With r2SCAN with HSE06 band edges, we obtain for the point defect O_{F} in silver bismuth fluoride (AgBi4F13) [I-4, #82] (2c position, (x, y, z) = (0, 0.5, 0.25)) (remark: further charges may be stable) a number of unpaired electrons in the 0 charge state of 1 and a number of unpaired electrons in the -1 charge state of 0.00.
With HSE06, we obtain for Zn_{Sn}–Ta_{Sn} in rutile SnO2 [P42/mnm, #136] a magnetic moment (q = +1) of 2 μB, a magnetic moment (q = 0) of 1 μB and a magnetic moment (q = -1) of 0 μB.
With r2SCAN+U, we obtain for CaWBO5 [C2/c, #15] a theoretical band gap E_g of 1.4 eV.
Calculations on niobium sulfide (Nb3S2) [I4/mmm, #139] with r2SCAN+rVV10 yield a plasma frequency ω_p along a of 5.20 eV, an intraband plasma frequency for b-axis polarisation of 5.20 eV, an unscreened plasma frequency along c of 2.43 eV and a maximum directional plasma frequency ω_p,max of 5.20 eV.
Calculations on HfSbTe [Immm, #71] with r2SCAN+rVV10 yield a Re ε_r at 633 nm wavelength of 8.9 and an ε_2 at 633 nm of 17.
With r2SCAN+rVV10, we obtain for rubidium americium chloride (RbAm2Cl8) [C2/m, #12] a number of electrons in occupied 4p states per Rb atom of 6.0, a centroid of the occupied Rb 4p PDOS (E_F = 0) of -8.92 eV, a number of electrons in occupied 6d states per Am atom of 1.9, a number of electrons in occupied 5f states per Am atom of 6.1, a centroid of the occupied Am 5f PDOS (E_F = 0) of -0.95 eV and a number of electrons in occupied 3p states per Cl atom of 5.3.
With PBEsol, we obtain for CrCoGe [P63/mmc] a 300 K current-weighted mean free path of conduction electrons of 2.7 nm and a magnitude of the current spin polarization of 0.0 %.
Calculations on a neutral P interstitial in tetragonal GeP [I4mm] (32-atom cell) with r²SCAN yield a max. displacement of host atoms of 1.127 angstrom.
Calculations on TiPd3Pt6 [P21/m] with r²SCAN yield a Ti 3d contribution to N(E_F) in states per eV per Ti atom of 0.32, a Pd 4d contribution to N(E_F) in states per eV per Pd atom of 1.15 and a Pt 5d contribution to N(E_F) in states per eV per Pt atom of 0.96.
Calculations on potassium bismuth tungsten oxide (KBiW2O8) [C2/c, #15] with r²SCAN yield an ε_inf of 4.81, an ionic dielectric constant of 26.7, a real part of the refractive index of 2.19, a n_max − n_min of 0.034, a normal-incidence reflectivity from ε_∞ of 0.140 and an electronic polarizability α_e of 22.1 Å³ per formula unit.
Calculations on the Lu-Au compound LuAu4 [I4/mmm, #139] with PET-OMAD-S (machine-learned potential) yield a bulk modulus B of 125 GPa.
With r²SCAN, we obtain for the V-Zn compound VZn7 [Fm-3m, #225] a G of 39.5 GPa, an E of 103 GPa, a Poisson ratio of 0.30, a density of 7.44 g/cm^3, a bulk modulus of 87.6 GPa and a universal anisotropy index A^U of 1.1.
With r2SCAN+rVV10, we obtain for barium tin sulfide (BaSnS3) [C2/c, #15] a mean energy of the filled sulfur 3p states measured from the valence band edge of -2.01 eV.
With r2SCAN+rVV10, we obtain for sodium strontium protactinium sulfide (Na3Sr2PaS6) [C2/m, #12] an energy separation between the two highest valence bands of 0.16 eV.
With LDA, we obtain for the Ta-Au compound TaAu [Cmme, #67] (under an applied pressure of 5 GPa) a volume per atom of 17 A^3/atom.
Calculations on NiNb2O6 [P-1] with r2SCAN+U yield an average Bader volume per Ni atom of 8.8 Å^3, an average Bader volume per Nb atom of 10.1 Å^3 and an average Bader volume per O atom of 13.8 Å^3.